## Al5Ni4Pt (space group P4/mmm)
r2SCAN results
E_above_hull: 30 meV per atom
atomization energy per atom: 4.96 eV/atom
electronic density of states at the Fermi level N(EF): 0.39 per eV per atom
Sommerfeld constant without mass enhancement: 9.1 mJ/(mol K²)
density ρ: 7.64 g/cm3
spin-orbit-corrected formation energy per atom: -0.726 eV/atom

## Ag2Au5 (space group C2/c)
r2SCAN results
E_above_hull: 13 meV per atom
atomization energy per atom: 3.31 eV/atom
electronic density of states at the Fermi level N(EF): 0.27 per eV per atom
Sommerfeld constant without mass enhancement: 4.55 mJ/(mol K²)
density ρ: 16.29 g/cm3
spin-orbit-corrected formation energy per atom: -0.045 eV/atom